Computed values

Task: estimate the HSE06 result for the In-Sn-Bi compound In2SnBi2 in No. 12.
Answer: volume of the unit cell 583.8 Å³, number of atoms in the cell 20 and volume per atom 29.19 Å³

Task: estimate the r2SCAN+rVV10 result for AlAu2BS4 in No. 82.
Answer: volume of the conventional unit cell (16 atoms) 289.9 Å³ and volume per atom 18.12 Å³